Calculated properties

crystal	symmetry	method	volume [Å3/atom]
MgBeSi2AsP3	P1	HSE03	19